First-principles data

Task: estimate the DFT-r2SCAN result for Y2WO6 in P2/c (at 300 K).
Answer: 50% quantile of the κ_L-weighted phonon frequency distribution for a 100 nm grain size 71 1/cm and 90% quantile of the κ_L-weighted phonon frequency distribution for a 100 nm grain size 210 1/cm

Q: What does r²SCAN+rVV10 give for Bi1 Rb2 Tl1 in P21/m (300 K)?
A: The 50% quantile of the κ_L-weighted phonon frequency distribution for a 100 nm grain size is 21 1/cm and the 90% quantile of the κ_L-weighted phonon frequency distribution for a 100 nm grain size is 55 1/cm.

Task: estimate the DFT-r2SCAN result for Cr1 Si2 in Fddd (600 K).
Answer: 50% quantile of the κ_L-weighted phonon frequency distribution for a 100 nm grain size 218 1/cm and 90% quantile of the κ_L-weighted phonon frequency distribution for a 100 nm grain size 363 1/cm

Task: estimate the DFT-r2SCAN result for Ge1 La2 S5 in P21/c (300 K).
Answer: 50% quantile of the κ_L-weighted phonon frequency distribution for a 100 nm grain size 42 1/cm and 90% quantile of the κ_L-weighted phonon frequency distribution for a 100 nm grain size 99 1/cm

Q: What does r²SCAN+rVV10 give for TeO2 in C2/c (at 600 K)?
A: The 50% quantile of the κ_L-weighted phonon frequency distribution for a 100 nm grain size is 64 1/cm and the 90% quantile of the κ_L-weighted phonon frequency distribution for a 100 nm grain size is 388 1/cm.

Task: estimate the DFT-r2SCAN result for CaIn2SnO6 in R3 (at 300 K).
Answer: 50% quantile of the κ_L-weighted phonon frequency distribution for a 100 nm grain size 81 1/cm and 90% quantile of the κ_L-weighted phonon frequency distribution for a 100 nm grain size 186 1/cm

Task: estimate the r²SCAN+U result for Cs2 F6 Mn1 Na1 in C2/m (300 K).
Answer: 50% quantile of the κ_L-weighted phonon frequency distribution for a 100 nm grain size 39 1/cm and 90% quantile of the κ_L-weighted phonon frequency distribution for a 100 nm grain size 122 1/cm

Task: estimate the r²SCAN+U result for Co1 Hf1 La2 O6 in P21/c (300 K).
Answer: 50% quantile of the κ_L-weighted phonon frequency distribution for a 100 nm grain size 62 1/cm and 90% quantile of the κ_L-weighted phonon frequency distribution for a 100 nm grain size 220 1/cm